formula & symmetry & theory & result \\
\hline
Np(BH$_4$)$_4$ & P4$_2$/nmc & r2SCAN+rVV10 & absolute local spin moment on Np including SOC 2.46 Bohr magnetons; net spin moment with SOC 2.89 μB per formula unit \\
Fe$_3$RhPt$_{12}$ & P4/mmm & r²SCAN & absolute local spin moment on Fe including SOC 3.55 Bohr magnetons; absolute local spin moment on Rh including SOC 0.29 Bohr magnetons; net spin moment with SOC 0.60 μB per formula unit \\
CsPuF$_3$ & C2/m & r²SCAN & absolute local spin moment on Pu including SOC 4.53 Bohr magnetons \\
Mn$_2$Ni$_9$Ir & P4/mmm & r²SCAN & absolute local spin moment on Mn including SOC 3.62 Bohr magnetons; absolute local spin moment on Ni including SOC 0.84 Bohr magnetons; absolute local spin moment on Ir including SOC 0.92 Bohr magnetons; net spin moment with SOC 15.21 μB per formula unit \\
CaYbInS$_4$ & Pnma & r2SCAN+rVV10 & absolute local spin moment on Yb including SOC 0.69 Bohr magnetons \\
Li2CrHfS4 & P2/m & r²SCAN & absolute local spin moment on Cr including SOC 3.32 Bohr magnetons \\
Cs2MnI5 & P4/mmm & r2SCAN+U+rVV10 & absolute local spin moment on Mn including SOC 4.40 Bohr magnetons; net spin moment with SOC 4.16 μB per formula unit \\
Hf$_2$Fe$_3$Ru & P6$_3$/mmc & r²SCAN & absolute local spin moment on Hf including SOC 0.44 Bohr magnetons; absolute local spin moment on Fe including SOC 2.53 Bohr magnetons; absolute local spin moment on Ru including SOC 0.48 Bohr magnetons; net spin moment with SOC 6.15 μB per formula unit \\
MnAg2Au & I4/mmm & r²SCAN & absolute local spin moment on Mn including SOC 4.32 Bohr magnetons \\
NaNpVCl$_6$ & P-31c & r2SCAN+U & absolute local spin moment on Np including SOC 3.58 Bohr magnetons; absolute local spin moment on V including SOC 2.50 Bohr magnetons; net spin moment with SOC 6.87 μB per formula unit \\
TlCoTiS$_3$ & P2$_1$/m & r²SCAN & absolute local spin moment on Co including SOC 1.74 Bohr magnetons; absolute local spin moment on Ti including SOC 0.15 Bohr magnetons \\
RuIrZnGa & F-43m & r²SCAN & absolute local spin moment on Ru including SOC 0.00 Bohr magnetons; net spin moment with SOC 0.00 μB per formula unit \\
Ca$_7$CuPt$_2$O$_{12}$ & C2 & r²SCAN & absolute local spin moment on Cu including SOC 0.62 Bohr magnetons; net spin moment with SOC 1.00 μB per formula unit \\
Th3P4-type U$_3$As$_4$ & I-43d & r²SCAN & absolute local spin moment on U including SOC 1.87 Bohr magnetons; absolute local spin moment on As including SOC 0.15 Bohr magnetons; net spin moment with SOC 5.68 μB per formula unit \\
Ra$_2$CdOsO$_6$ & Fm-3m & r²SCAN & absolute local spin moment on Os including SOC 0.83 Bohr magnetons \\
KCoNp$_2$S$_4$ & Cmcm & r²SCAN & absolute local spin moment on Co including SOC 1.74 Bohr magnetons; absolute local spin moment on Np including SOC 3.41 Bohr magnetons \\
CrCo$_2$Os & Cmcm & r²SCAN & absolute local spin moment on Cr including SOC 2.40 Bohr magnetons; absolute local spin moment on Co including SOC 1.42 Bohr magnetons; absolute local spin moment on Os including SOC 0.66 Bohr magnetons; net spin moment with SOC 0.79 μB per formula unit \\
Ca2MnTe3 & Cmcm & r2SCAN+rVV10 & absolute local spin moment on Mn including SOC 4.24 Bohr magnetons \\
MnRh$_5$Pt$_6$ & Immm & r²SCAN & absolute local spin moment on Mn including SOC 3.93 Bohr magnetons \\
Ta$_2$WTe$_4$Se$_2$ & P3m1 & r2SCAN+rVV10 & absolute local spin moment on Ta including SOC 0.24 Bohr magnetons \\
Ba$_3$Pu$_2$O$_7$ & I4/mmm & r²SCAN & absolute local spin moment on Pu including SOC 3.42 Bohr magnetons \\
ScTiIrO$_6$ & P-31c & r²SCAN & absolute local spin moment on Ir including SOC 0.66 Bohr magnetons \\
LiPuBi & P6$_3$/mmc & r²SCAN & absolute local spin moment on Pu including SOC 5.34 Bohr magnetons; net spin moment with SOC 5.87 μB per formula unit \\
CrUOSe2 & C2/m & r²SCAN & absolute local spin moment on U including SOC 2.06 Bohr magnetons; net spin moment with SOC 5.89 μB per formula unit \\
LiNiNpS$_3$ & P2$_1$/m & r²SCAN & absolute local spin moment on Ni including SOC 1.04 Bohr magnetons; absolute local spin moment on Np including SOC 3.10 Bohr magnetons \\
TlMnIn4S8 & R3m & r²SCAN & absolute local spin moment on Mn including SOC 4.23 Bohr magnetons \\
FeRh6Ir5 & Immm & r²SCAN & absolute local spin moment on Fe including SOC 3.27 Bohr magnetons \\
Ce$_2$I$_3$Br$_2$ & C2/m & r2SCAN+U & absolute local spin moment on Ce including SOC 1.38 Bohr magnetons; net spin moment with SOC 2.98 μB per formula unit \\
KNp(SO4)2 & P-1 & r²SCAN & absolute local spin moment on Np including SOC 3.43 Bohr magnetons; net spin moment with SOC 3.89 μB per formula unit \\
Na2CePaSe4 & P2/m & r2SCAN+rVV10 & absolute local spin moment on Ce including SOC 1.11 Bohr magnetons; absolute local spin moment on Pa including SOC 1.21 Bohr magnetons; net spin moment with SOC 2.91 μB per formula unit \\
Tl$_2$NpF$_6$ & Cmcm & r²SCAN & absolute local spin moment on Np including SOC 2.43 Bohr magnetons \\
La3Ni2RhPt6 & R-3m & r²SCAN & absolute local spin moment on Ni including SOC 0.52 Bohr magnetons \\